## ZrCdAg2Te4 (#121)
r2SCAN results
unit cell volume: 543.9 Å³
number of formula units Z: 2

## CdSiAsCl (#156)
LDA results
cell volume (Z = 2): 192.4 Å³

## BaMnF4 (barium manganese fluoride) (#36)
HSE06 results
unit cell volume: 389.0 Å³
number of atoms in the cell: 24

## Ca2AuCu3 (Cm)
r2SCAN results
volume of the unit cell: 229.9 Å³
number of formula units Z: 2

## In5N2As2Sb (#8)
PBEsol results
unit cell volume: 462.2 Å³
number of atoms in the cell: 20

## AlRb3F6 (#139)
PBEsol results
unit cell volume: 362.1 Å³
number of atoms in the cell: 20
volume per atom: 18.11 Å³

## ordered Al0.5Ga0.5 (#123)
rVV10 results
volume of the conventional unit cell (2 atoms): 35.39 Å³

## InGa4NAs4 (R3m)
LDA results
unit-cell volume (hexagonal axes): 617.4 Å³
number of atoms in the cell: 30
volume per atom: 20.58 Å³

## NbS (niobium monosulfide) (#187)
LDA results
unit cell volume (2 atoms): 29.87 Å³
volume per atom: 14.94 Å³

## ordered Mg0.75Zn0.25O (#156)
MACE-MPA-0 (machine-learned potential) results
unit cell volume (8 atoms): 97.80 Å³

## ZnFe3Hf2 (#194)
r2SCAN results
cell volume V (Z = 2): 175.9 Å³

## Zn3Ag4Tm2 (#12)
r2SCAN results
unit-cell volume (Z = 2): 324.4 Å³

## Hf2ZrTaSe8 (C2/m)
PBE+D3(BJ) results
conventional cell volume: 558.3 Å³
number of formula units Z: 2

## Y4TeSSe4 (Cm)
HSE06 results
unit-cell volume: 583.7 Å³
number of formula units Z: 2

## Nb2KRbO6 (#38)
SevenNet-l3i5 (machine-learned potential) results
cell volume V: 281.2 Å³
number of atoms in the cell: 20
volume per atom: 14.06 Å³

## Zn2AsI (#160)
PBE+D3(BJ) results
unit cell volume (hexagonal axes, 12 atoms): 323.2 Å³
volume per atom: 26.93 Å³